| compound | space group | theory | result |
|---|---|---|---|
| monoclinic GaAgP₂S₆ | No. 5 | HSE06+D3 | unit cell volume 417.0 Å³; number of atoms in the cell 20 |
| rhombohedral Zn₃HgSe₂Te₂ | No. 160 | HSEsol | conventional cell volume (hexagonal axes) 637.0 Å³; number of formula units Z 3 |
| cubic TiGe | No. 198 | DFT-PBEsol | unit cell volume 127.2 Å³; number of formula units Z 4 |
| monoclinic GeTi₃O₈ | No. 12 | PET-MAD-S 1.6+D3(BJ) (machine-learned potential) | unit cell volume (24 atoms) 241.3 Å³ |
| monoclinic CrScF₅ | No. 15 | r2SCAN+U | cell volume V 413.8 Å³; number of atoms in the cell 28 |
| hexagonal GaNiSc | No. 189 | DFT-r2SCAN | unit cell volume (9 atoms) 138.8 Å³ |
| Al | - | PET-OMat-S (machine-learned potential) | unit cell volume 65.70 Å³; number of atoms in the cell 4 |
| hexagonal Al₂V | No. 191 | DFT-r2SCAN | volume of the conventional unit cell 43.44 Å³; number of formula units Z 1 |